First-principles data

C11b Cr₂Al by r2SCAN meta-GGA -> unit cell volume (Z = 2) 74.11 Å³
NbPt2 (space group I4/mmm) by r2SCAN+SOC -> cell volume 97.25 Å³, number of formula units Z 2, volume per atom 16.21 Å³
TaNb₄N₅ (space group Amm2) by DFT (PBEsol) -> unit-cell volume 212.9 Å³, number of formula units Z 2
α-Sn by GFN1-xTB (tight binding) -> volume of the unit cell 275.4 Å³, number of atoms in the cell 8
Mg₃AlN₃ (space group R3m) by r2SCAN meta-GGA -> unit cell volume (hexagonal axes) 247.6 Å³, number of formula units Z 3, volume per atom 11.79 Å³
AuHg₂GaTe₄ (space group I-42m) by r2SCAN meta-GGA -> cell volume V (16 atoms) 523.2 Å³
BaFeRhP2 (space group I-4m2) by HSE06 hybrid DFT -> unit cell volume (10 atoms) 185.9 Å³
K₅Na₅Tl₂O₈ (space group Pmc2₁) by r2SCAN meta-GGA -> cell volume (40 atoms) 693.2 Å³
InAlP₂ (space group Pmm2) by PET-MAD-S 1.6 (machine-learned potential) -> cell volume 275.9 Å³, number of atoms in the cell 12, volume per atom 22.99 Å³
BeAlGaO₄ (space group P2₁/m) by MACE-MPA-0 (machine-learned potential) -> volume of the conventional unit cell (14 atoms) 155.7 Å³
Na₂TeO₄ (space group I4/mmm) by DFT-LDA -> unit cell volume (Z = 2) 177.6 Å³, volume per atom 12.69 Å³
Au₅CuSn₆ (space group P-31m) by DFT (PBEsol) -> cell volume V (12 atoms) 262.0 Å³